Crystal & Space group & Method & Result \\
\hline
Fe2RuIr9 & P4/mmm & r2SCAN & E_above_hull 7 meV atom⁻¹; atomisation energy per atom 6.73 eV/atom; Fermi-level density of states 0.77 per eV per atom; Sommerfeld parameter γ from the bare DOS at EF 21.7 mJ/(mol K²); mass per unit volume 19.37 g/cc; formation energy per atom including spin-orbit coupling -0.087 eV/atom \\
Au7GaSn2Sb2 & I4/mmm & r2SCAN & E_above_hull 89 meV atom⁻¹; atomisation energy per atom 3.21 eV/atom; Fermi-level density of states 0.40 per eV per atom; Sommerfeld parameter γ from the bare DOS at EF 11.3 mJ/(mol K²); mass per unit volume 11.78 g/cc; formation energy per atom including spin-orbit coupling -0.015 eV/atom \\
YMg2Sn3 & Cmmm & r2SCAN & E_above_hull 84 meV atom⁻¹; atomisation energy per atom 3.25 eV/atom; Fermi-level density of states 0.39 per eV per atom; Sommerfeld parameter γ from the bare DOS at EF 5.58 mJ/(mol K²); mass per unit volume 5.64 g/cc; formation energy per atom including spin-orbit coupling -0.366 eV/atom \\
Yb2FeAl3 & R-3m & r2SCAN & E_above_hull 9 meV atom⁻¹; atomisation energy per atom 3.62 eV/atom; Fermi-level density of states 0.77 per eV per atom; Sommerfeld parameter γ from the bare DOS at EF 10.98 mJ/(mol K²); mass per unit volume 7.02 g/cc; formation energy per atom including spin-orbit coupling -0.390 eV/atom \\
Nb5Sn & Cmmm & r2SCAN & E_above_hull 28 meV atom⁻¹; atomisation energy per atom 6.03 eV/atom; Fermi-level density of states 0.82 per eV per atom; Sommerfeld parameter γ from the bare DOS at EF 11.64 mJ/(mol K²); mass per unit volume 8.72 g/cc; formation energy per atom including spin-orbit coupling -0.124 eV/atom \\
PdPt14Cu & Amm2 & r2SCAN & E_above_hull 40 meV atom⁻¹; atomisation energy per atom 5.48 eV/atom; Fermi-level density of states 1.53 per eV per atom; Sommerfeld parameter γ from the bare DOS at EF 57.6 mJ/(mol K²); mass per unit volume 19.94 g/cc; formation energy per atom including spin-orbit coupling -0.009 eV/atom \\
Sb2TeSe5 & Cmcm & r2SCAN+rVV10 & E_above_hull 125 meV atom⁻¹; atomisation energy per atom 2.76 eV/atom; Fermi-level density of states 0.16 per eV per atom; Sommerfeld parameter γ from the bare DOS at EF 3.04 mJ/(mol K²); mass per unit volume 5.01 g/cc; formation energy per atom including spin-orbit coupling -0.053 eV/atom \\
Ca2Ag3ZnAl4 & P-4m2 & r2SCAN & E_above_hull 56 meV atom⁻¹; atomisation energy per atom 3.11 eV/atom; Fermi-level density of states 0.40 per eV per atom; Sommerfeld parameter γ from the bare DOS at EF 9.5 mJ/(mol K²); mass per unit volume 4.71 g/cc \\